Calculated properties

HfTi3Ga4Sb4 (space group I4mm)
functional: PBEsol
unit cell volume: 460.8 Å³
number of formula units Z: 2

monoclinic BiVI5Br (space group Cc)
functional: r²SCAN+rVV10
conventional cell volume: 1214 Å³
number of formula units Z: 4

V12O13 (space group P-1)
functional: HSE06
volume of the conventional unit cell (Z = 1): 251.8 Å³
volume per atom: 10.07 Å³

h-boron nitride (space group P63/mmc)
functional: GFN1-xTB (tight binding)
unit cell volume: 36.76 Å³
number of formula units Z: 2

GdSbO4 (space group P21/c)
functional: r2SCAN
volume of the unit cell (24 atoms): 307.4 Å³

orthorhombic LaCoB3O7 (space group Cmme)
functional: r²SCAN+U
cell volume (Z = 4): 443.0 Å³
volume per atom: 9.230 Å³

tetragonal MgInAlS4 (space group I-4)
functional: r²SCAN+rVV10
unit-cell volume (Z = 2): 330.8 Å³

rhombohedral ScAl3O6 (space group R3)
functional: MACE-MPA-0+D3(BJ) (machine-learned potential)
unit cell volume (hexagonal axes): 277.7 Å³
number of atoms in the cell: 30
volume per atom: 9.256 Å³